Computed values

| Formula | Symmetry | Theory | Remark | Result |
|---|---|---|---|---|
| Sn1 Ta3 V4 | P4/mmm | r²SCAN | - | elastic constant C11 270 GPa; elastic constant C12 110 GPa; elastic constant C13 129 GPa; elastic constant C33 252 GPa; elastic constant C44 88.1 GPa; elastic constant C66 62.5 GPa |
| Mg3 Ru1 Ti2 | P4/mmm | HSE12+SOC | doubtful: the run may have ended in a false, metastable or unconverged electronic or spin state | electronic DOS in a window of about ±0.2 eV centered on the Fermi energy 0.515 states/eV per atom |